DFT results

r²SCAN+rVV10 predicts that an Au(001) coating on PbWO4(101) (scheelite type) (remark: this method failed a lab check: a work of adhesion's change between two substrates) has an interfacial cleavage energy of 0.53 J/m², a work of adhesion (capped at twice the metal surface energy) of 0.53 J/m² and a contact angle θ of 128 degrees.
DFT (r2SCAN) predicts that Ti2PdPtCu2Al2 (P-4m2) has a density of states at the Fermi energy of 0.44 per eV per atom.
DFT (r2SCAN) predicts that KAlTiO4 (P31c) has an electron effective mass m* of 0.98 m0.
PET-OMat-S (machine-learned potential) predicts that Tl2InBr4Cl (I4mm) (remark: doubtful: it relaxed to a cell whose proportions differ from the given one's by over 8%) has a formation enthalpy of -1.0 eV/atom.
DFT (r2SCAN) predicts that Mg3BiN (P6_3/mmc) has a mean atomic volume of 17 Å³ per atom.
r²SCAN+rVV10 gives K2PrCl5 (Pnma) an average atomic basin volume of potassium from Bader analysis of 20.2 Å3, an average atomic basin volume of praseodymium from Bader analysis of 19.0 Å3 and an average atomic basin volume of chlorine from Bader analysis of 31.5 Å3.
DFT (r2SCAN) gives Cs3Rh2F9 (P6_3/mmc) a 298 K rms displacement ⟨u_c²⟩^(1/2) of cesium atoms of 0.179 Å, a √⟨u_⊥c²⟩ of Cs at 298 K of 0.158 Å, a 298 K rms displacement ⟨u_c²⟩^(1/2) of rhodium atoms of 0.144 Å, a √⟨u_⊥c²⟩ of Rh at 298 K of 0.131 Å, a 298 K rms displacement ⟨u_c²⟩^(1/2) of fluorine atoms of 0.172 Å and a √⟨u_⊥c²⟩ of F at 298 K of 0.164 Å.
DFT (r2SCAN) gives Gd3Pt2Tl3 (P-62m) a mean atomic volume of 24 Å³ per atom.
DFT (r2SCAN) gives CmFeAsO (P4/nmm) a m* of holes parallel to the (001) plane of 0.48 m0 and a c-axis hole mass m_h,c of 8.5 m0.
r²SCAN+rVV10 predicts that substitutional hafnium on the scandium site in wolframite-type scandium tantalate (1 in 4) has a calculated maximum bandgap in the neighbourhood of the Fermi energy of 4.552 eV and a calculated HOMO-LUMO energy gap ΔE_HL of 0.000 eV.
DFT (r2SCAN) predicts that a disordered solid solution of Ca2Ge0.5Si0.5O4 (Pnma) has an energy of mixing of 1.5 meV atom⁻¹, a regular-solution coefficient of the mixing energy of 0.041 eV per shared site, a ρ_calc of 3.28 g cm⁻³ and a relative volume deviation from Vegard's law of 0.0 %.
r²SCAN+rVV10 gives a-In–Ga–Sn–O (22.4 at.% In, 12.9 at.% Ga, 3.9 at.% Sn and 60.8 at.% O) (remark: a learned potential made the glass) a mean Born effective charge (BEC) on gallium atoms of 2.97 e, a mean Born effective charge (BEC) on indium atoms of 3.27 e, a mean Born effective charge (BEC) on oxygen atoms of -2.10 e and a mean Born effective charge (BEC) on tin atoms of 4.01 e.